Computed values

Calculations on orthorhombic Er2UO6 (space group No. 71) with HSE06 (remark: 4f levels left out) yield a calculated smallest direct band-gap energy Eg,dir of 3.14 eV, a calculated band gap with SOC of 2.92 eV and a calculated SOC-corrected minimum direct gap of 3.03 eV.

Experiment gives SiSe2 (phase not stated) a band gap of 2.4 eV. With HSE06, we obtain for SiSe2 (space group I-42d) a calculated smallest direct band-gap energy Eg,dir of 3.33 eV and a calculated band gap with SOC of 3.23 eV.

With HSE06, we obtain for monoclinic LaMoO4 (space group No. 15) a calculated smallest direct band-gap energy Eg,dir of 1.45 eV.

Calculations on orthorhombic SrPb2UO8 (space group No. 65) with HSE06 yield a calculated smallest direct band-gap energy Eg,dir of 2.19 eV, a calculated band gap with SOC of 2.18 eV and a calculated SOC-corrected minimum direct gap of 2.21 eV.